Simulation summary

Crystal & Symmetry & Theory & CIELAB lightness & a* & Colour coordinate b* & C* (CIELAB color) \\
\hline
Sc$_2$Mg$_3$Ni$_2$ & Cmmm, No. 65 & DFT-r2SCAN & 84 & -1 & 3 & 3 \\
CrSi2-type NbGe$_2$ & - & DFT-r2SCAN & 81 & 1 & 1 & 1 \\
Sc$_2$MgN & Cmcm, No. 63 & DFT-r2SCAN & 74 & 4 & 3 & 5 \\
InGa$_2$Bi$_2$ & P4/mbm, No. 127 & r2SCAN+rVV10 & 93 & 0.00 & -1 & 1 \\
Ir$_2$ZrSn & P6$_3$/mmc, No. 194 & DFT-r2SCAN & 75 & -3 & 0.00 & 3 \\
Pd$_2$PtTe$_4$ & C2/m, No. 12 & DFT-r2SCAN & 85 & 0.00 & 7 & 7 \\
CaPd4In2Ga & R-3m & DFT-r2SCAN & 77 & 11 & 10 & 15 \\
Y$_4$Ru$_3$Pt & Pmmm, No. 47 & DFT-r2SCAN & 74 & 3 & 9 & 10 \\
RhPd3Sn4 & Pm & DFT-r2SCAN & 79 & 0.00 & 3 & 3 \\
La$_3$Ag$_2$Sn & Cmmm, No. 65 & DFT-r2SCAN & 77 & 2 & 5 & 5 \\
Mg$_7$In$_4$ & P$\bar{6}$m2, No. 187 & DFT-r2SCAN & 91 & 0.00 & -1 & 1 \\
Ca$_3$Ir & Cmcm, No. 63 & r2SCAN+rVV10 & 76 & -1 & 5 & 5 \\